DFT results

As (space group Cmce), holes by HSE06 + spin-orbit coupling => Seebeck coefficient at 300 K (doping 1e+18 per cm³) 371 μV/K, Seebeck coefficient at 300 K (doping 1e+19 per cm³) 186 μV/K, Seebeck coefficient at 300 K (doping 1e+20 per cm³) 58 μV/K